Within r2SCAN+rVV10, CsBaTaS4 (P21/m) is found to have a Bader partial charge averaged over Cs sites of 0.84 e, a Bader partial charge averaged over Ba sites of 1.51 e, a Bader partial charge averaged over Ta sites of 2.03 e and a Bader partial charge averaged over S sites of -1.09 e.

Within DFT-r2SCAN, SrMgAu$_{2}$Si (I$\bar{4}$m2) is found to have a per-atom electron population of the occupied Au(5d) states of 9.7, an occupied Au 5d band center relative to the Fermi level of -5.17 eV, a per-atom electron population of the occupied Si(3p) states of 3.6 and an occupied Si 3p band center relative to the Fermi level of -3.05 eV.

Within PBEsol+DMFT, a (10$\bar{1}$0) thin film of Ti$_{6}$CuTe$_{2}$ (thickness t ≈ 12 Å (ordered-cell indices), Hf substitution at the outermost Ti sites) is found to have a largest paramagnetic-state d-shell local moment at long times of 0.381 μB, a max. instantaneous d moment of 1.710 μB and a quasiparticle mass renormalisation of 1.230.

MgC$_{2}$ (P4$_{2}$/mnm) was studied in DFT-r2SCAN, where its hull distance equals 310 meV/atom, its cohesive energy E$_{c}$ equals 5.34 eV atom⁻¹ and its mass density equals 2.10 g/cm³. As measured, MgC2 (P42/mnm) has a density of 2.07 g/cm³ (tetragonal).

Titanium substituting for tantalum in TaIr (I4$_{1}$/amd) (site fraction 1/18) was studied in vdW-DF-cx (remark: doubtful: it includes the strain energy of another functional's geometry), where its substitution energy E$_{sub}$ equals -0.58 eV.

Within r2SCAN+rVV10, a (001) slab of ReO$_{2}$F$_{3}$ (P2$_{1}$/c) (terminated by O over O and F) is found to have a direction-averaged surface stress (tensile positive) of 0.0 N/m.

ZrNbCo (Fmmm) was studied in DFT-r2SCAN, where its spectral extent of optical hyperbolicity equals 0.00 eV and its mean interband ε″ (800–2500 nm) equals 59.

In$_{2}$LuAlS$_{6}$ (R3) (in the unit cell of Y$_{2}$LuAlS$_{6}$) was studied in DFT-r2SCAN (remark: without LO-TO splitting), where its highest Γ-point phonon frequency equals 320 1/cm.

Sc$_{2}$Au$_{3}$Zn$_{5}$ (Cmc2$_{1}$) was studied in DFT-r2SCAN, where its Bader partial charge averaged over Sc sites equals 1.62 e, its Bader partial charge averaged over Au sites equals -1.35 e and its Bader partial charge averaged over Zn sites equals 0.16 e.

Within DFT-r2SCAN, Heusler Pd$_{2}$ZrAl is found to have a density of electronic states at ε$_{F}$ of 0.64 per eV per atom.

Within r2SCAN with HSE06 band edges, an oxygen vacancy in Na$_{3}$Ag$_{3}$W$_{2}$O$_{6}$F$_{6}$ (R$\bar{3}$) (remark: further charges may be stable) is found to have a trap level E$_{t}$ − E$_{v}$ (0/2+) of 1.30 eV, a trap depth E$_{c}$ − E$_{t}$ (0/2+) of 2.72 eV, a trap level E$_{t}$ − E$_{v}$ (-/0) of 2.73 eV, a trap depth E$_{c}$ − E$_{t}$ (-/0) of 1.29 eV, a trap level E$_{t}$ − E$_{v}$ (2-/-) of 3.88 eV and a trap depth E$_{c}$ − E$_{t}$ (2-/-) of 0.14 eV.

Within DFT-HSE06, Fr$_{2}$NaGaF$_{6}$ (R$\bar{3}$m) is found to have a calculated E$_{g}$^dir of 8.03 eV, a calculated band gap with SOC of 7.44 eV and a calculated E$_{g}$^dir (with SOC) of 7.44 eV.

Mn2RhAu6 (C2/m) was studied in DFT-r2SCAN, where its ω$_{p}$ equals 3.92 eV, its RMS Fermi velocity equals 5.95 ×10⁵ m/s, its product of resistivity and mean free path equals 19.9 ×10⁻¹⁶ Ω m², its minimum unscreened plasma frequency equals 3.56 eV, its maximum plasma frequency equals 4.42 eV and its figure of merit ρλ along the optimal transport axis equals 15.9 ×10⁻¹⁶ Ω m².

Within DFT-r2SCAN, FePt$_{12}$Zn$_{3}$ (P4/mmm) is found to have a V/N of 14.7 Å³/atom.

NaGe$_{2}$N$_{3}$ (Cmc2$_{1}$) (at 300 kelvin) was studied in DFT-r2SCAN, where its frequency below which phonons contribute 50% of κ$_{L}$ equals 72 1/cm and its frequency below which phonons contribute 90% of κ$_{L}$ equals 210 1/cm.

FeOF (P4$_{1}$2$_{1}$2) was studied in r2SCAN+U, where its hull distance equals 26 meV/atom and its mass density equals 4.51 g/cm³. Experiment gives FeOF (rutile, P42/mnm) a density of 4.53 g/cm³ (directly observed density).

Sr$_{3}$ScP$_{3}$ (Pnma) was studied in r2SCAN+rVV10 shifted to the HSE06 gap, where its refractive index n along [100] at λ = 589 nm equals 3.29, its refractive index along the b axis at 589 nm equals 3.26 and its RI at 589 nm (along c) equals 3.47.

CaAcOsO$_{6}$ (P312) was studied in DFT-r2SCAN, where its density of electronic states at ε$_{F}$ equals 0.55 per eV per atom.

Within DFT-r2SCAN, K$_{4}$RaH$_{6}$ (Cmcm) is found to have a V/N of 22.8 Å³/atom.

Within DFT-r2SCAN, Ag$_{2}$NiF$_{6}$ (P4$_{2}$/mnm) is found to have a Weiss temperature θ$_{W}$ of -220 K.

Ba$_{4}$CuAu (P2$_{1}$/c) was studied in DFT-r2SCAN, where its N_5d(E$_{F}$) of Ba in states/(eV·Ba atom) equals 0.91, its N_3d(E$_{F}$) of Cu in states/(eV·Cu atom) equals 0.029 and its N_5d(E$_{F}$) of Au in states/(eV·Au atom) equals 0.025.

Within DFT-r2SCAN, TiWB (Cmcm) is found to have an ω$_{p}$ of 4.69 eV, an RMS Fermi velocity of 4.83 ×10⁵ m/s, a product of resistivity and mean free path of 11.4 ×10⁻¹⁶ Ω m², a minimum unscreened plasma frequency of 3.02 eV, a maximum plasma frequency of 5.81 eV and a figure of merit ρλ along the optimal transport axis of 7.60 ×10⁻¹⁶ Ω m².

Within r2SCAN with HSE06 band edges, a hydrogen interstitial defect in Sr$_{2}$CaMoO$_{6}$ (P2$_{1}$/c) (in the growth limit that most favours this defect) (remark: further charges may be stable) is found to have a defect formation energy E^f for a mid-gap Fermi level of -0.25 eV.

Within r2SCAN+rVV10, Cs$_{4}$RbCa$_{3}$Br$_{12}$ (Im$\bar{3}$m) is found to have a quadrupole asymmetry parameter for calcium of 0.00, a Ca quadrupolar coupling magnitude of 3.22 MHz and a highest nuclear quadrupole resonance frequency of calcium of 0.691 MHz.

Within WC, TiTe (I41md) (on the lattice of HfTe) is found to have a calculated electronic band gap of 0.00 eV.

Within PBEsol+DMFT at 600 K with a fixed double counting, Co$_{3}$Pd$_{5}$ (P4/mmm) is found to have a magnetic-ion character at the poorer band edge in DMFT, set to 0 if gapless or if a wide band determines the gap of 0.00 % and a DMFT lasting moment m averaged over the Co sites of 1.60 μB.

Within r2SCAN+U, Ca2BiCrO6 (P21/m) is found to have a per-atom electron population of the occupied Cr(3d) states of 4.1, an occupied Cr 3d band centre relative to the VBM of -2.07 eV, a per-atom electron population of the occupied Bi(6s) states of 0.9, an occupied Bi 6s band centre relative to the VBM of -9.90 eV, a per-atom electron population of the occupied Bi(6p) states of 1.1 and an occupied Bi 6p band centre relative to the VBM of -5.28 eV.

Pb4Cd2S3Se3 (C2/m) (+2.25% uniaxial strain along [010], other dimensions held) was studied in DFT-PBEsol, where its lowest optical phonon frequency at Γ (imaginary shown as negative) equals -33.14 1/cm.

Within DFT-PBEsol, TiNb$_{4}$ (Fmmm) is found to have a V/N of 17.3 Å³/atom.

Ti$_{3}$SiN$_{2}$ (P6$_{3}$/mmc) was studied in DFT-r2SCAN, where its mass density equals 4.89 g/cm³, its decomposition energy (negative if stable) equals 42 meV/atom, its cohesive energy E$_{c}$ equals 6.23 eV atom⁻¹ and its density of states at the Fermi energy equals 0.39 per eV per atom.

MoO$_{3}$ (P4/nmm) was studied in DFT-r2SCAN, where its B$_{0}$ equals 107 GPa.

RuCuAl$_{4}$ (P4/mmm) (ε$_{biax}$ = +1.5% in the (001) plane) was studied in DFT-r2SCAN, where its unit cell dimension a equals 4.174 Å, its c lattice constant equals 5.696 Å, its mass density equals 4.559 g/cm³, its average nearest-neighbour interatomic distance equals 2.522 Å, its shortest bond length from Al to its first coordination sphere equals 2.520 Å and its distance from aluminum to the furthest atom in its first coordination sphere equals 2.533 Å.